First-principles data

intermetallic Ti2CoZn2 in I4/mmm, #139 by r2SCAN => magnetisation 0.24 T, spin polarisation at Fermi level 3 %
Tl2MnVF6 in Fm-3m by r²SCAN+U => magnetisation 0.16 T
Rb4La3CeSe8 in R-3m by r²SCAN+rVV10 => magnetisation 0.022 T
sodium lead chromium chloride NaPbCrCl6 in P-31c, #163 by r²SCAN+U+rVV10 => magnetisation 0.15 T
intermetallic Y2Sc in Cm, #8 by r2SCAN => magnetisation 0.26 T, spin polarisation at Fermi level -3 %
La10Ge3Te3 in P-62m by r2SCAN => magnetisation 0.073 T, spin polarisation at Fermi level 6 %
intermetallic Ba3Bi in P21/m, #11 by r²SCAN+rVV10 => magnetisation 0.046 T, spin polarisation at Fermi level -34 %
titanium vanadium sulfide Ti3VS4 in P2/m, #10 by r2SCAN => magnetisation 0.085 T, spin polarisation at Fermi level -6 %
zirconium platinum aluminum silicide Zr3PtAl3Si2 in P-62m, #189 by r2SCAN => magnetisation 0.080 T, spin polarisation at Fermi level 0.0 %
silver indium fluoride Ag5In2F12 in C2/m, #12 by r2SCAN => magnetisation 0.044 T
intermetallic Y6Rh2Bi in Immm, #71 by r2SCAN => magnetisation 0.022 T, spin polarisation at Fermi level -15 %
vanadium(III) oxyfluoride in Pmn21, #31 by r²SCAN+U => magnetisation 0.71 T
TlEuC2O6 in C2/c, #15 by r2SCAN => magnetisation 0.50 T
rubidium plutonium oxide Rb5PuO6 in C2/m, #12 by r²SCAN+U => magnetisation 0.048 T
Ta4AlTe4Se4 in F-43m, #216 by r²SCAN+rVV10 => magnetisation 0.032 T
lithium strontium vanadium fluoride LiSrVF6 in P312, #149 by r²SCAN+U => magnetisation 0.19 T